[r2SCAN] Nb6VW2 (space group C2/m): imaginary dielectric function ε_2 (interband only) at 0.5 eV = 127, imaginary dielectric function ε_2 (interband only) at 0.75 eV = 43, imaginary dielectric function ε_2 (interband only) at 1 eV = 23, imaginary dielectric function ε_2 (interband only) at 1.25 eV = 20, imaginary dielectric function ε_2 (interband only) at 1.5 eV = 21, imaginary dielectric function ε_2 (interband only) at 2 eV = 24
[r2SCAN] CaAuGaAl (space group #38): imaginary dielectric function ε_2 (interband only) at 0.5 eV = 32, imaginary dielectric function ε_2 (interband only) at 0.75 eV = 31, imaginary dielectric function ε_2 (interband only) at 1 eV = 21, imaginary dielectric function ε_2 (interband only) at 1.25 eV = 21, imaginary dielectric function ε_2 (interband only) at 1.5 eV = 23, imaginary dielectric function ε_2 (interband only) at 2 eV = 24
[r2SCAN] Hf3Cu4Zn2 (space group #12): imaginary dielectric function ε_2 (interband only) at 3 eV = 9.9, imaginary dielectric function ε_2 (interband only) at 5 eV = 6.9
[r²SCAN+rVV10] Pb2AsAt (space group #166): imaginary dielectric function ε_2 (interband only) at 3 eV = 26, imaginary dielectric function ε_2 (interband only) at 5 eV = 4.0
[r²SCAN+rVV10] Bi3Te4 (space group #65): imaginary dielectric function ε_2 (interband only) at 3 eV = 14, imaginary dielectric function ε_2 (interband only) at 5 eV = 1.6
[r2SCAN] Pd2Cu3Au (space group #123): imaginary dielectric function ε_2 (interband only) at 3 eV = 9.8, imaginary dielectric function ε_2 (interband only) at 5 eV = 5.1
[r2SCAN] Zr2PtAl2 (space group #127): imaginary dielectric function ε_2 (interband only) at 3 eV = 14, imaginary dielectric function ε_2 (interband only) at 5 eV = 9.2
[r2SCAN] HfRu3Al2 (space group #123): imaginary dielectric function ε_2 (interband only) at 0.5 eV = 29, imaginary dielectric function ε_2 (interband only) at 0.75 eV = 16, imaginary dielectric function ε_2 (interband only) at 1 eV = 11, imaginary dielectric function ε_2 (interband only) at 1.25 eV = 7.2, imaginary dielectric function ε_2 (interband only) at 1.5 eV = 6.3, imaginary dielectric function ε_2 (interband only) at 2 eV = 11
[r²SCAN+rVV10] Y5Sb4S (space group Immm): imaginary dielectric function ε_2 (interband only) at 3 eV = 10, imaginary dielectric function ε_2 (interband only) at 5 eV = 9.4
[r²SCAN+rVV10] Mo2Te3Se (space group #6): imaginary dielectric function ε_2 (interband only) at 0.5 eV = 12, imaginary dielectric function ε_2 (interband only) at 0.75 eV = 14, imaginary dielectric function ε_2 (interband only) at 1 eV = 9.7, imaginary dielectric function ε_2 (interband only) at 1.25 eV = 8.7, imaginary dielectric function ε_2 (interband only) at 1.5 eV = 8.6, imaginary dielectric function ε_2 (interband only) at 2 eV = 9.2
[r2SCAN] La4CuAl (space group #11): imaginary dielectric function ε_2 (interband only) at 3 eV = 9.6, imaginary dielectric function ε_2 (interband only) at 5 eV = 4.8
[r2SCAN] α-PbO2: imaginary dielectric function ε_2 (interband only) at 0.5 eV = 2.6, imaginary dielectric function ε_2 (interband only) at 0.75 eV = 2.4, imaginary dielectric function ε_2 (interband only) at 1 eV = 2.1, imaginary dielectric function ε_2 (interband only) at 1.25 eV = 2.5, imaginary dielectric function ε_2 (interband only) at 1.5 eV = 2.8, imaginary dielectric function ε_2 (interband only) at 2 eV = 2.9
[r²SCAN+rVV10] ZrTiTe4 (space group #12): imaginary dielectric function ε_2 (interband only) at 3 eV = 10, imaginary dielectric function ε_2 (interband only) at 5 eV = 7.4
[r2SCAN] TaV2Au2 (space group I4/mmm): imaginary dielectric function ε_2 (interband only) at 3 eV = 18, imaginary dielectric function ε_2 (interband only) at 5 eV = 9.5
[r2SCAN] ThNiSiH (space group #156): imaginary dielectric function ε_2 (interband only) at 0.5 eV = 46, imaginary dielectric function ε_2 (interband only) at 0.75 eV = 40, imaginary dielectric function ε_2 (interband only) at 1 eV = 20, imaginary dielectric function ε_2 (interband only) at 1.25 eV = 12, imaginary dielectric function ε_2 (interband only) at 1.5 eV = 8.0, imaginary dielectric function ε_2 (interband only) at 2 eV = 12
[r2SCAN] LaMgGe2 (space group #141): imaginary dielectric function ε_2 (interband only) at 0.5 eV = 51, imaginary dielectric function ε_2 (interband only) at 0.75 eV = 31, imaginary dielectric function ε_2 (interband only) at 1 eV = 29, imaginary dielectric function ε_2 (interband only) at 1.25 eV = 26, imaginary dielectric function ε_2 (interband only) at 1.5 eV = 22, imaginary dielectric function ε_2 (interband only) at 2 eV = 21
[r2SCAN] NaAuGa3 (space group I4mm): imaginary dielectric function ε_2 (interband only) at 3 eV = 12, imaginary dielectric function ε_2 (interband only) at 5 eV = 5.1
[r2SCAN] Zr2AuAl (space group #47): imaginary dielectric function ε_2 (interband only) at 3 eV = 13, imaginary dielectric function ε_2 (interband only) at 5 eV = 8.8
[r2SCAN] Ba5Si6 (space group #65): imaginary dielectric function ε_2 (interband only) at 0.5 eV = 20, imaginary dielectric function ε_2 (interband only) at 0.75 eV = 19, imaginary dielectric function ε_2 (interband only) at 1 eV = 22, imaginary dielectric function ε_2 (interband only) at 1.25 eV = 12, imaginary dielectric function ε_2 (interband only) at 1.5 eV = 9.1, imaginary dielectric function ε_2 (interband only) at 2 eV = 8.8
[r2SCAN] Hf4C2BiTe (space group #187): imaginary dielectric function ε_2 (interband only) at 0.5 eV = 37, imaginary dielectric function ε_2 (interband only) at 0.75 eV = 44, imaginary dielectric function ε_2 (interband only) at 1 eV = 30, imaginary dielectric function ε_2 (interband only) at 1.25 eV = 25, imaginary dielectric function ε_2 (interband only) at 1.5 eV = 22, imaginary dielectric function ε_2 (interband only) at 2 eV = 16
[r2SCAN] RhAuAl2 (space group #123): imaginary dielectric function ε_2 (interband only) at 0.5 eV = 36, imaginary dielectric function ε_2 (interband only) at 0.75 eV = 41, imaginary dielectric function ε_2 (interband only) at 1 eV = 34, imaginary dielectric function ε_2 (interband only) at 1.25 eV = 20, imaginary dielectric function ε_2 (interband only) at 1.5 eV = 9.6, imaginary dielectric function ε_2 (interband only) at 2 eV = 9.1
[r2SCAN] La8Si5Sb (space group I-4): imaginary dielectric function ε_2 (interband only) at 0.5 eV = 18, imaginary dielectric function ε_2 (interband only) at 0.75 eV = 24, imaginary dielectric function ε_2 (interband only) at 1 eV = 26, imaginary dielectric function ε_2 (interband only) at 1.25 eV = 22, imaginary dielectric function ε_2 (interband only) at 1.5 eV = 18, imaginary dielectric function ε_2 (interband only) at 2 eV = 14
[r2SCAN] Nb6Mo (space group C2/m): imaginary dielectric function ε_2 (interband only) at 0.5 eV = 93, imaginary dielectric function ε_2 (interband only) at 0.75 eV = 35, imaginary dielectric function ε_2 (interband only) at 1 eV = 19, imaginary dielectric function ε_2 (interband only) at 1.25 eV = 17, imaginary dielectric function ε_2 (interband only) at 1.5 eV = 19, imaginary dielectric function ε_2 (interband only) at 2 eV = 23
[r2SCAN] Zr5C4N (space group #71): imaginary dielectric function ε_2 (interband only) at 0.5 eV = 16, imaginary dielectric function ε_2 (interband only) at 0.75 eV = 7.8, imaginary dielectric function ε_2 (interband only) at 1 eV = 9.4, imaginary dielectric function ε_2 (interband only) at 1.25 eV = 9.5, imaginary dielectric function ε_2 (interband only) at 1.5 eV = 9.5, imaginary dielectric function ε_2 (interband only) at 2 eV = 11
[r2SCAN] LaGa2Al2 (space group #129): imaginary dielectric function ε_2 (interband only) at 0.5 eV = 82, imaginary dielectric function ε_2 (interband only) at 0.75 eV = 67, imaginary dielectric function ε_2 (interband only) at 1 eV = 48, imaginary dielectric function ε_2 (interband only) at 1.25 eV = 36, imaginary dielectric function ε_2 (interband only) at 1.5 eV = 31, imaginary dielectric function ε_2 (interband only) at 2 eV = 26
[r2SCAN] Ta2FeRh (space group P4/mmm): imaginary dielectric function ε_2 (interband only) at 0.5 eV = 81, imaginary dielectric function ε_2 (interband only) at 0.75 eV = 55, imaginary dielectric function ε_2 (interband only) at 1 eV = 48, imaginary dielectric function ε_2 (interband only) at 1.25 eV = 39, imaginary dielectric function ε_2 (interband only) at 1.5 eV = 28, imaginary dielectric function ε_2 (interband only) at 2 eV = 20
[r2SCAN] LaPtGa3 (space group #119): imaginary dielectric function ε_2 (interband only) at 3 eV = 12, imaginary dielectric function ε_2 (interband only) at 5 eV = 8.8
[r2SCAN] CoNiAs4 (space group #10): imaginary dielectric function ε_2 (interband only) at 3 eV = 23, imaginary dielectric function ε_2 (interband only) at 5 eV = 10
[r2SCAN] TmPt2Sn (space group #194): imaginary dielectric function ε_2 (interband only) at 0.5 eV = 41, imaginary dielectric function ε_2 (interband only) at 0.75 eV = 19, imaginary dielectric function ε_2 (interband only) at 1 eV = 28, imaginary dielectric function ε_2 (interband only) at 1.25 eV = 33, imaginary dielectric function ε_2 (interband only) at 1.5 eV = 16, imaginary dielectric function ε_2 (interband only) at 2 eV = 12
[r2SCAN] YVFe2 (space group #123): imaginary dielectric function ε_2 (interband only) at 3 eV = 13, imaginary dielectric function ε_2 (interband only) at 5 eV = 7.7
[r2SCAN] YMg5Pd2 (space group #71): imaginary dielectric function ε_2 (interband only) at 0.5 eV = 109, imaginary dielectric function ε_2 (interband only) at 0.75 eV = 59, imaginary dielectric function ε_2 (interband only) at 1 eV = 35, imaginary dielectric function ε_2 (interband only) at 1.25 eV = 23, imaginary dielectric function ε_2 (interband only) at 1.5 eV = 16, imaginary dielectric function ε_2 (interband only) at 2 eV = 9.0
[r2SCAN] Li6AuCd5 (space group #71): imaginary dielectric function ε_2 (interband only) at 3 eV = 3.5, imaginary dielectric function ε_2 (interband only) at 5 eV = 1.4